DFT results

compound, space group, theory, result
CsI2Cl5, P21, r2SCAN+rVV10, magnetization M 0.00 μ_B/atom
WMoTeSeS2, P3m1, r2SCAN+rVV10, small-sphere absorption in water over the 400–700 nm range 5.7 μm²/μm³; small-sphere absorption in water over the 700–1350 nm range 0.81 μm²/μm³